Al4GaP5 [I-4] (on the lattice of Al4GaAs5) was studied in PET-MAD-S 1.6 (machine-learned potential), where its shear modulus (Hill average) equals 43.32 GPa, its Young's modulus (Hill average) equals 101.6 GPa, its elastic constant C11 equals 101.9 GPa, its elastic constant C12 equals 22.63 GPa, its elastic constant C13 equals 30.51 GPa and its elastic constant C33 equals 94.23 GPa. CdZn2O3 [P3m1] (+2.25% biaxial strain in the (10-10) plane) was studied in PBEsol, where its energy relative to the unstrained cell equals 6.105 meV/atom and its mean in-plane stress, positive in tension equals 3.612 GPa. cesium hexachlorogermanate (Cs2GeCl6) [Fm-3m] was studied in HSE06, where its calculated least direct gap equals 3.46 eV and its calculated band gap with spin-orbit coupling equals 3.44 eV. Li on Ga's site next to N on O's site in β-Ga2O3 [C2/m] was studied in r²SCAN, where its transition level above valence band (+3/+2) equals 0.92 eV, its transition level above valence band (+2/+1) equals 1.02 eV, its transition level above valence band (+1/0) equals 1.38 eV, its transition level above valence band (0/-2) equals 1.60 eV and its transition level above valence band (-2/-3) equals 3.00 eV.